Computed values

La4SiBiSe2 (space group P2/m) by r²SCAN+rVV10 → silicon electric field gradient (Vzz) 0.36 ×10²¹ V/m², asymmetry parameter η of the Si EFG tensor 0.28, bismuth electric field gradient (Vzz) 4.64 ×10²¹ V/m², asymmetry parameter η of the Bi EFG tensor 0.88, Bi quadrupolar coupling constant CQ (absolute value) 47.3 MHz, highest NQR transition frequency for Bi 7.37 MHz
YSc2ZrN4 (space group P2/m) by r2SCAN → yttrium electric field gradient (Vzz) -1.48 ×10²¹ V/m², asymmetry parameter η of the Y EFG tensor 0.52, zirconium electric field gradient (Vzz) -1.81 ×10²¹ V/m², asymmetry parameter η of the Zr EFG tensor 0.12, Zr quadrupolar coupling constant CQ (absolute value) 7.72 MHz, highest NQR transition frequency for Zr 2.31 MHz
KAgS2O7 (space group P-1) by r2SCAN → potassium electric field gradient (Vzz) -1.33 ×10²¹ V/m², asymmetry parameter η of the K EFG tensor 0.79, K quadrupolar coupling constant CQ (absolute value) 1.94 MHz, highest NQR transition frequency for K 1.07 MHz, silver electric field gradient (Vzz) 5.31 ×10²¹ V/m², asymmetry parameter η of the Ag EFG tensor 0.89
La2Cu4AsP3 (space group P-4m2) by r2SCAN → lanthanum electric field gradient (Vzz) 0.93 ×10²¹ V/m², asymmetry parameter η of the La EFG tensor 0.17, La quadrupolar coupling constant CQ (absolute value) 4.65 MHz, highest NQR transition frequency for La 0.994 MHz, arsenic electric field gradient (Vzz) -14.4 ×10²¹ V/m², asymmetry parameter η of the As EFG tensor 0.00
BaSnH2Cl8 (space group P-1) by r²SCAN+rVV10 → hydrogen electric field gradient (Vzz) 1.63 ×10²¹ V/m², asymmetry parameter η of the H EFG tensor 0.05, H quadrupolar coupling constant CQ (absolute value) 0.113 MHz, highest NQR transition frequency for H 0.086 MHz
Zr3Al (space group I4/mmm) by r2SCAN → aluminum electric field gradient (Vzz) 0.53 ×10²¹ V/m², asymmetry parameter η of the Al EFG tensor 0.00, Al quadrupolar coupling constant CQ (absolute value) 1.88 MHz, highest NQR transition frequency for Al 0.564 MHz
Y6SnAs2Se3 (space group C2/m) by r²SCAN+rVV10 → arsenic electric field gradient (Vzz) 1.65 ×10²¹ V/m², asymmetry parameter η of the As EFG tensor 0.60, As quadrupolar coupling constant CQ (absolute value) 12.4 MHz, highest NQR transition frequency for As 6.56 MHz
Os2OF8 (space group C2/m) by r²SCAN+rVV10 → oxygen electric field gradient (Vzz) 6.99 ×10²¹ V/m², asymmetry parameter η of the O EFG tensor 0.82, O quadrupolar coupling constant CQ (absolute value) 4.33 MHz, highest NQR transition frequency for O 1.18 MHz